Computed values

1. TaReOsSi [F-43m]: r2SCAN meta-GGA magnetic moment 0.00 μB/formula unit
2. magnesium manganese oxide (MgMnO$_{3}$) [Pnma, No. 62]: r2SCAN+U magnetic moment 0.00 μB/formula unit
3. thallium copper zinc sulfide (TlCuZn$_{10}$S$_{12}$) [P3, No. 143]: r2SCANh magnetic moment 0.00 μB per formula unit
4. Ca4Al4Si4H3 [P3m1]: DFT (PBEsol) total spin moment 0.00 μB per formula unit
5. LuAgZn2Te4 [R3m]: r2SCAN+rVV10 magnetic moment 0.00 μB per formula unit
6. AsClMn$_{2}$ [P3m1, No. 156]: DFT (PBEsol) (remark: not the ground state) net magnetic moment per f.u. 9.03 μ_B
7. K-La-Fe-Co compound KLaFe$_{4}$Co$_{2}$ [Amm2, No. 38]: r2SCAN meta-GGA (remark: the magnetic order is undecided) magnetic moment per formula unit 13.70 μB
8. Ti-Co-Pt compound TiCo$_{4}$Pt [F$\bar{4}$3m, No. 216]: r2SCAN meta-GGA (remark: doubtful) total magnetic moment 6.43 μB per formula unit
9. Ti-Nb-V-Co compound Ti$_{6}$NbVCo$_{8}$ [I4/mmm, No. 139]: v2-sregTM (remark: another spin order may be lower) magnetic moment per formula unit 9.32 μB
10. magnesium zirconium oxide (Mg$_{6}$ZrO$_{8}$) [Fm$\bar{3}$m, No. 225]: r2SCAN meta-GGA total magnetic moment 0.00 μB/formula unit
11. Co-Ni-Cu compound Co$_{3}$Ni$_{4}$Cu$_{3}$ [P3m1, No. 156]: r2SCAN meta-GGA (remark: another spin order may be lower) total magnetic moment per formula unit 7.91 μB
12. manganese iridium cobalt germanide (Mn$_{2}$IrCoGe$_{2}$) [P$\bar{6}$m2, No. 187]: AM05 (remark: another spin order may be lower) net magnetic moment per f.u. 6.15 μ_B